DFT results

We ran r2SCAN+rVV10 on rhombohedral RbS$_{2}$Yb (R$\bar{3}$m) and found that its N(E$_{F}$) is 0.45 per eV per atom. We ran HSE12s on iron on the tellurium site (site 3 of 3) in monoclinic arsenic telluride (substituted fraction x = 1/18) and found that its calculated maximum gap around the Fermi energy is 0.382 eV, its calculated energy separation between the highest filled and lowest empty states is 0.382 eV, its net spin magnetic moment per cell is 2 μ_B and its largest atomic spin magnetic moment is 3.285 μ_B. Measurements on undoped As2Te3 (monoclinic, C2/m) find a band gap of 1.0 eV (0 K).